First-principles data

Task: estimate the r²SCAN result for the zirconium cobalt germanide ZrCo<sub>2</sub>Ge<sub>2</sub> (I4/mmm, tetragonal).
Answer: modulus of rigidity 76.8 GPa, Young's modulus 198 GPa, ν 0.29, theoretical density 8.08 g/cm^3, bulk modulus −V(∂P/∂V) 157 GPa and A^U 0.14

Task: estimate the r²SCAN result for the calcium hafnium zirconium oxide Ca<sub>2</sub>HfZrO<sub>6</sub> (P2<sub>1</sub>/c, monoclinic).
Answer: dimensionless Fröhlich coupling strength for electrons 2.82, electron polaron binding energy E<sub>p</sub> 214 meV, α<sub>h</sub> 3.66, hole polaron binding energy 284 meV and average energy of the polar longitudinal-optic modes 73 meV

Task: estimate the r²SCAN result for the scandium tungsten oxide Sc<sub>2</sub>WO<sub>6</sub> (P321, trigonal).
Answer: dimensionless Fröhlich coupling strength for electrons 3.17, electron polaron binding energy E<sub>p</sub> 276 meV, polaron mass for electrons 4.2 m_e and average energy of the polar longitudinal-optic modes 83 meV

Task: estimate the r²SCAN result for a (100) film of In2Te (about 9 Å thick, with Au for the outermost In).
Answer: density of states within about 0.2 eV of the Fermi energy 0.520 states/eV per atom

Q: What does r²SCAN+U give for Cu2FeGaO4 (P-3m1)?
A: The ΔH<sub>f</sub> is -1.42 eV/atom.

Q: What does r²SCAN+rVV10 give for SiSF<sub>8</sub> (10-11) (R3m, rhombohedral)?
A: The surface energy is 0.18 J/m^2.

Task: estimate the r²SCAN+rVV10 result for PdF4 (P2/c).
Answer: energy above hull (E<sub>hull</sub>) 60 meV/atom, cohesive energy 2.93 eV/atom and theoretical density 4.63 g/cm^3

Q: What does r²SCAN give for Mg<sub>6</sub>Rh<sub>5</sub>Ag intermetallic (Cmmm, orthorhombic)?
A: The R at λ = 450 nm is 53 %, the R at λ = 550 nm is 59 %, the R at λ = 633 nm is 62 % and the R at λ = 650 nm is 62 %.

Task: estimate the r²SCAN with spin–orbit coupling result for hole transport in barium zinc niobium oxide Ba<sub>3</sub>ZnNb<sub>2</sub>O<sub>9</sub> (P-3m1, trigonal).
Answer: S (900 K, doping 1e+18 cm⁻³) 876 μV K⁻¹, S (900 K, doping 1e+19 cm⁻³) 678 μV K⁻¹, S (900 K, doping 1e+20 cm⁻³) 479 μV K⁻¹ and S (900 K, doping 1e+21 cm⁻³) 282 μV K⁻¹

Q: What does LDA give for Lu2PdAg (P4/mmm) (+1.5% uniaxial strain along [110]) (remark: doubtful)?
A: The density of states within about 0.2 eV of the Fermi energy is 0.580 states/eV per atom and the mean Fermi velocity ⟨v<sub>F</sub>⟩ is 6.452 10⁵ m/s.

Q: What does r²SCAN+rVV10 give for Ba<sub>3</sub>Pd<sub>4</sub>Bi<sub>4</sub> intermetallic (Pmmm, orthorhombic)?
A: The ΔH<sub>f</sub> is -0.75 eV/atom.

Task: estimate the PBEsol result for the indium gallium aluminum phosphide In<sub>2</sub>GaAlP<sub>4</sub> (Pm, monoclinic) (-2% uniaxial strain along [010]).
Answer: volume per atom 22.5 Å3/atom